amorphous Hf2Si2O5N2, interstitial F, mean over sites by HSE06 (remark: this method failed its lab check in oxides; a learned potential made the glass; the carrier often lies away from the defect) => (0/-1) thermodynamic transition level above the valence band edge 0.87 eV, (0/-1) thermodynamic transition level below the conduction band edge 3.52 eV
BiInS3 [Pnma], hydrogen in an interstitial position by HSE06 => (+1/0) thermodynamic transition level above the valence band edge 2.13 eV, (+1/0) thermodynamic transition level below the conduction band edge 0.04 eV
α-quartz silica, pair made of a zirconium atom occupying a silicon lattice site and a missing silicon atom by r²SCAN (remark: Zr_Si–v_Si(-2) can rearrange into a lower defect; Zr_Si–v_Si(-2) may not be converged; Zr_Si–v_Si(-4) can rearrange into a lower defect; Zr_Si–v_Si(-4) has rearranged away from the named sites; Zr_Si–v_Si(-4) may not be converged; Zr_Si–v_Si can rearrange into a lower defect) => (-2/-4) thermodynamic transition level above the valence band edge 4.98 eV
ordered Hf0.5Zr0.5O2 [Pc], pair made of a lanthanum atom occupying a zirconium lattice site and an yttrium atom occupying a zirconium lattice site, ordered alloy phase by r²SCAN (remark: the host may rearrange around La_Zr–Y_Zr(+2); the host may rearrange around La_Zr–Y_Zr(+1)) => (+2/+1) thermodynamic transition level above the valence band edge -0.14 eV
CaTe2 [Pa-3], oxygen atom occupying a tellurium lattice site by HSE06 (remark: further charges may be stable) => (0/-2) thermodynamic transition level above the valence band edge 1.40 eV, (0/-2) thermodynamic transition level below the conduction band edge 1.19 eV
ordered MgTe0.5Se0.5 [Cm], hydrogen in an interstitial position by DD-RSH-CAM => (+1/-1) thermodynamic transition level above the valence band edge 1.76 eV, (+1/-1) thermodynamic transition level below the conduction band edge 1.99 eV
β-Si3N4 [P63/m], Si on N's site next to Ti on Si's site by PBE0 (remark: some electrons of Si_N–Ti_Si(-3) may be the host's own; some electrons of Si_N–Ti_Si(-4) may be the host's own; Si_N–Ti_Si(-4) may not be converged) => (-3/-4) thermodynamic transition level above the valence band edge 5.92 eV
ScAl3C3 [P63/mmc], C vacancy, site 4f at 1/3 2/3 0.09 by DD-RSH-CAM (remark: further charges may be stable) => (+2/+1) thermodynamic transition level above the valence band edge 0.77 eV, (+2/+1) thermodynamic transition level below the conduction band edge 0.00 eV, (+1/0) thermodynamic transition level above the valence band edge 0.77 eV, (+1/0) thermodynamic transition level below the conduction band edge 0.00 eV
Ba2LaSbO6 [R-3], fluorine atom occupying an oxygen lattice site by r²SCAN with HSE06 band edges => (+1/-1) thermodynamic transition level above the valence band edge 4.10 eV, (+1/-1) thermodynamic transition level below the conduction band edge 1.75 eV
Lu6WO12 [R-3], chlorine atom occupying an oxygen lattice site, crystallographic site 18f, atomic coordinates (0.03, 0.18, 0.89) by r²SCAN with HSE06 band edges (remark: further charges may be stable) => (+1/0) thermodynamic transition level above the valence band edge 3.51 eV
cubic boron arsenide, pair made of a silicon atom occupying an arsenic lattice site and a missing boron atom by r²SCAN => (0/-1) thermodynamic transition level above the valence band edge 0.38 eV, (-1/-2) thermodynamic transition level above the valence band edge 0.79 eV
ZnSnP14 [Pnma], selenium atom occupying a phosphorus lattice site, 8d site (0.14, 0.05, 0.12) by r²SCAN with HSE06 band edges => (+1/0) thermodynamic transition level above the valence band edge 1.33 eV, (+1/0) thermodynamic transition level below the conduction band edge 0.56 eV, (0/-1) thermodynamic transition level above the valence band edge 1.38 eV, (0/-1) thermodynamic transition level below the conduction band edge 0.51 eV
B-tantala [C2/c], ruthenium in an interstitial position by DD-RSH-CAM (remark: further charges may be stable) => (+1/0) thermodynamic transition level above the valence band edge 4.85 eV, (+1/0) thermodynamic transition level below the conduction band edge 0.85 eV
ordered In1.5Ga0.5O3 [Ia-3], missing indium atom by r²SCAN with HSE06 band edges => (-2/-3) thermodynamic transition level above the valence band edge 2.15 eV, (-2/-3) thermodynamic transition level below the conduction band edge 0.59 eV
AlN (aluminum nitride) [Fm-3m], sulfur atom occupying a nitrogen lattice site by r²SCAN with HSE06 band edges => (+1/0) thermodynamic transition level above the valence band edge 5.51 eV, (+1/0) thermodynamic transition level below the conduction band edge 0.54 eV, (0/-1) thermodynamic transition level above the valence band edge 5.96 eV, (0/-1) thermodynamic transition level below the conduction band edge 0.09 eV
cubic perovskite strontium metasilicate, missing strontium atom by r²SCAN with HSE06 band edges => (-1/-2) thermodynamic transition level above the valence band edge 0.83 eV, (-1/-2) thermodynamic transition level below the conduction band edge 3.89 eV